Computed values

We ran HSE06+D3(BJ) on LaYLuF3Br6 (Cm) and found that its unit cell volume (Z = 2) is 677.9 Å³.
When Ba3Ni2O5F2 (I4/mmm, #139) is calculated with PBE+U, the unit cell volume is 361.4 Å³ and the number of atoms in the cell is 24.
We ran PET-OMat-S (machine-learned potential) on Lu2AgSn (Fm-3m) and found that its unit cell volume is 380.5 Å³ and its number of atoms in the cell is 16.
We ran PET-OMat-S (machine-learned potential) on ZnPb2SnSe2S2 (P2_1/m, #11) and found that its unit cell volume is 448.7 Å³, its number of formula units Z is 2 and its volume per atom is 28.05 Å³.